{"compound": "C10H9CuN2O8", "space_group": "P-1", "method": "r2SCAN+rVV10", "electron effective mass mn* (density of states) [m_0]": 12, "effective density of states at the conduction band edge at 300 K [cm⁻³]": 1e+21, "E_CB2 − E_CB1 [eV]": 0.08, "mdh* [m_0]": 23, "effective density of states at the valence band edge at 300 K [cm⁻³]": 2.8e+21, "VB1–VB2 splitting [eV]": 0.63}
{"compound": "CoGdCsO3", "space_group": "Cmcm", "method": "r2SCAN+U", "electron effective mass mn* (density of states) [m_0]": 1.8, "effective density of states at the conduction band edge at 300 K [cm⁻³]": 6.3e+19, "splitting between the lowest CB and the next like-spin CB [eV]": 0.84, "energy offset to the CBM of the other spin channel [eV]": 1.26, "hole effective mass mh* [m_0]": 2.1, "mdh* [m_0]": 2.6}
{"compound": "zinc metagermanate ilmenite", "method": "DFT (r2SCAN)", "electron effective mass mn* (density of states) [m_0]": 0.26, "effective density of states at the conduction band edge at 300 K [cm⁻³]": 3.3e+18, "E_CB2 − E_CB1 [eV]": 3.65, "hole effective mass mh* [m_0]": 3.0, "mdh* [m_0]": 11, "effective density of states at the valence band edge at 300 K [cm⁻³]": 9e+20}
{"compound": "GdKS2", "space_group": "R-3m", "method": "r2SCAN+rVV10", "electron effective mass mn* (density of states) [m_0]": 1.2, "effective density of states at the conduction band edge at 300 K [cm⁻³]": 3.5e+19, "splitting between the lowest CB and the next like-spin CB [eV]": 0.04, "hole effective mass mh* [m_0]": 0.97, "mdh* [m_0]": 1.7, "effective density of states at the valence band edge at 300 K [cm⁻³]": 5.4e+19}
{"compound": "HgTlKS2", "space_group": "P2/c", "method": "r2SCAN+rVV10", "electron effective mass mn* (density of states) [m_0]": 0.52, "effective density of states at the conduction band edge at 300 K [cm⁻³]": 9.4e+18, "E_CB2 − E_CB1 [eV]": 0.45, "hole effective mass mh* [m_0]": 0.77, "mdh* [m_0]": 1.1, "effective density of states at the valence band edge at 300 K [cm⁻³]": 2.7e+19}
{"compound": "YLuO3", "space_group": "C2", "method": "DFT (r2SCAN)", "electron effective mass mn* (density of states) [m_0]": 0.50, "effective density of states at the conduction band edge at 300 K [cm⁻³]": 8.9e+18, "E_CB2 − E_CB1 [eV]": 0.59, "hole effective mass mh* [m_0]": 4.9, "mdh* [m_0]": 7.7, "effective density of states at the valence band edge at 300 K [cm⁻³]": 5.4e+20}
{"compound": "Sc6TeO12", "space_group": "R-3", "method": "DFT (r2SCAN)", "electron effective mass mn* (density of states) [m_0]": 3.0, "effective density of states at the conduction band edge at 300 K [cm⁻³]": 1.3e+20, "E_CB2 − E_CB1 [eV]": 0.69, "hole effective mass mh* [m_0]": 4.4, "mdh* [m_0]": 7.4, "effective density of states at the valence band edge at 300 K [cm⁻³]": 5e+20}
{"compound": "Al2HgTe3S", "space_group": "P1", "method": "r2SCAN+rVV10", "electron effective mass mn* (density of states) [m_0]": 0.30, "effective density of states at the conduction band edge at 300 K [cm⁻³]": 4.2e+18, "E_CB2 − E_CB1 [eV]": 1.16, "hole effective mass mh* [m_0]": 0.94, "mdh* [m_0]": 2.5, "effective density of states at the valence band edge at 300 K [cm⁻³]": 9.8e+19}
{"compound": "MnLaCsTe3", "space_group": "Cmcm", "method": "r2SCAN+rVV10", "electron effective mass mn* (density of states) [m_0]": 3.2, "effective density of states at the conduction band edge at 300 K [cm⁻³]": 1.4e+20, "splitting between the lowest CB and the next like-spin CB [eV]": 0.00, "hole effective mass mh* [m_0]": 2.7, "mdh* [m_0]": 5.1, "effective density of states at the valence band edge at 300 K [cm⁻³]": 2.9e+20}
{"compound": "CuZnF5", "space_group": "C2/c", "method": "DFT (r2SCAN)", "electron effective mass mn* (density of states) [m_0]": 4.6, "effective density of states at the conduction band edge at 300 K [cm⁻³]": 2.5e+20, "splitting between the lowest CB and the next like-spin CB [eV]": 0.03, "hole effective mass mh* [m_0]": 2.2, "mdh* [m_0]": 4.7, "effective density of states at the valence band edge at 300 K [cm⁻³]": 2.5e+20}
{"compound": "Tl4LiF5", "space_group": "I4/m", "method": "DFT (r2SCAN)", "electron effective mass mn* (density of states) [m_0]": 0.42, "effective density of states at the conduction band edge at 300 K [cm⁻³]": 6.9e+18, "E_CB2 − E_CB1 [eV]": 0.62, "hole effective mass mh* [m_0]": 1.2, "mdh* [m_0]": 1.2, "effective density of states at the valence band edge at 300 K [cm⁻³]": 3.5e+19}
{"compound": "LaAg2KCl6", "space_group": "R3", "method": "r2SCAN+rVV10", "electron effective mass mn* (density of states) [m_0]": 0.57, "effective density of states at the conduction band edge at 300 K [cm⁻³]": 1.1e+19, "E_CB2 − E_CB1 [eV]": 0.28, "hole effective mass mh* [m_0]": 1.4, "mdh* [m_0]": 6.5, "effective density of states at the valence band edge at 300 K [cm⁻³]": 4.2e+20}